Simulation summary

At the DFT-r2SCAN level, 119Sn Mössbauer spectroscopy of Sn3AlHf2 in Amm2 shows a mean isomer shift against CaSnO3 or SnO2 of 1.91 mm/s. At the DFT-r2SCAN level, 119Sn Mössbauer spectroscopy of Sn3AlZn4Sr2 in P-4m2 shows a mean isomer shift against CaSnO3 or SnO2 of 1.84 mm/s. At the DFT-r2SCAN level, 119Sn Mössbauer spectroscopy of Sn13La5 in Immm shows a mean isomer shift against CaSnO3 or SnO2 of 2.26 mm/s. At the DFT-r2SCAN level, 119Sn Mössbauer spectroscopy of Sn4MnNb in P6_222 shows a mean isomer shift against CaSnO3 or SnO2 of 2.25 mm/s.